Computed values

1. PaInLiCl6 (space group P-31c, trigonal): r²SCAN+rVV10 computed VBM–CBM gap 1.30 eV